{"formula": "C3H12NNaO8P2", "sg": "P-1", "case": "n-type carriers", "xc": "HSE06 + SOC", "Seebeck coefficient at 900 K (doping 1e+18 per cm³) [μV/K]": -655, "Seebeck coefficient at 900 K (doping 1e+19 per cm³) [μV/K]": -457, "Seebeck coefficient at 900 K (doping 1e+20 per cm³) [μV/K]": -260, "Seebeck coefficient at 900 K (doping 1e+21 per cm³) [μV/K]": -72}
{"formula": "trirutile-type lithium hexafluorogermanate", "case": "Ga at the Ge position (Ga_Ge)", "xc": "r2SCAN with HSE06 band edges", "remark": "further charges may be stable", "unpaired electrons (charge 0)": 1, "unpaired electrons (charge -1)": 0.00}
{"formula": "Rb3La2SmTe6", "sg": "C2/m", "xc": "r2SCAN+rVV10 shifted to the HSE06 gap", "refractive index at long wavelengths": 2.43, "electronic permittivity": 5.91, "refractive index at 589 nm": 2.72, "birefringence at long wavelengths": 0.151, "birefringence at 589 nm": 0.262, "onset of direct absorption at 1 per μm [eV]": 2.73}
{"formula": "indium phosphate (InPO4)", "sg": "I41/amd", "xc": "r2SCAN+rVV10", "magnetic moment [μB per atom]": 0.00}
{"formula": "MnCr2GeSe6", "sg": "R3", "xc": "r2SCAN shifted to the HSE06 gap", "refractive index at 589 nm (across c)": 3.90, "refractive index at 589 nm (along c)": 4.32}
{"formula": "EuHf(BO3)2", "sg": "R-3", "xc": "HSE06 hybrid DFT", "theoretical band gap [eV]": 3.34}
{"formula": "CuAgGa", "sg": "C2/m", "xc": "r2SCAN meta-GGA", "states at the Fermi level [per eV per atom]": 0.24}
{"formula": "Ba3PaF10", "sg": "Cmcm", "xc": "r2SCAN meta-GGA", "distance to the next valence band of its spin [eV]": 0.00}
{"formula": "Ti2Ag", "sg": "I4/mmm", "case": "Bi at the Ag position (Bi_Ag), 1 of 9 replaced", "xc": "rev-vdW-DF2", "density of states within about 0.4 eV of the Fermi level [states/eV per atom]": 0.913}
{"formula": "Sr2MoCdO6", "sg": "Fm-3m", "xc": "SevenNet-l3i5 (machine-learned potential)", "bulk modulus [GPa]": 123}
{"formula": "LiMgAuS2", "sg": "Pccm", "xc": "r2SCAN meta-GGA", "field gradient Vzz (Li) [×10²¹ V/m²]": -0.051, "field gradient's asymmetry (Li)": 0.83, "quadrupole coupling size (Li) [MHz]": 0.050, "highest NQR line (Li) [MHz]": 0.028, "field gradient Vzz (Mg) [×10²¹ V/m²]": 1.06, "field gradient's asymmetry (Mg)": 0.49}
{"formula": "Na6Hf2O7", "sg": "P-1", "xc": "r2SCAN meta-GGA", "mean Bader basin volume (Na) [Å³]": 8.6, "mean Bader basin volume (Hf) [Å³]": 10.3, "mean Bader basin volume (O) [Å³]": 16.9}